Calculated properties

Compound	Space group	Case	Functional	Remark	Result
O1-NiO2	-	holes	r²SCAN+U+SOC	The undoped crystal's own electrons and holes change the coefficient by 10 μV/K or more up to 10¹⁸ per cm³ at 900 K, and the second set's often at heavier doping and lower temperature too. Those values hang on the gap, and on giving electrons and holes the same relaxation time. HSE06 gives these bands a gap of 2.48 eV	max. power factor/τ (T = 300 K) 35 ×10¹⁰ W/(m K² s); max. power factor/τ (T = 600 K) 61 ×10¹⁰ W/(m K² s); max. power factor/τ (T = 900 K) 77 ×10¹⁰ W/(m K² s)
L12 NbRh3(100) on top of TiSi2(010) [Cmcm]	-	-	r²SCAN+rVV10	-	ideal work of separation (W_sep) 4.85 J/m^2; shortest interatomic distance across the interface 2.28 Å; ΔΦ (NbRh3 relative to TiSi2) -0.66 eV
cubic Y2O3(110)/ferroelectric orthorhombic ZrO2(110) heterostructure	-	-	r²SCAN+rVV10 with HSE06 band edges	-	ΔEv (Y2O3 relative to ZrO2) -0.29 eV; ΔEc (Y2O3 relative to ZrO2) -0.12 eV
AlGaN2	R3m	external pressure of 4 GPa	r2SCAN	-	a-axis lattice constant 3.117 Å; c-axis length 15.28 Å; calculated density 4.833 g/cm3; average nearest-neighbor distance 1.890 Å; shortest Al–neighbor distance in the first coordination shell 1.871 Å; first-shell Al bond distance (max.) 1.894 Å
Co4MgSi6	I-42m	-	r2SCAN	-	elastic shear modulus 93.6 GPa; modulus of elasticity in tension 237 GPa; Poisson's ratio (μ) 0.26; calculated density 4.95 g/cm3; B 167 GPa; universal elastic anisotropy index 1.1
LuSeO3F	P21/m	(010) surface, 3.4 Å film	HSE06	-	theoretical band-gap energy 5.09 eV
ScLaSbTe	R3m	-	MACE-MPA-0 (machine-learned potential)	-	ΔEf -1.26 eV atom⁻¹
PuKS2	R-3m	-	r²SCAN+rVV10	-	in-plane electron effective mass m*ab 7.5 m₀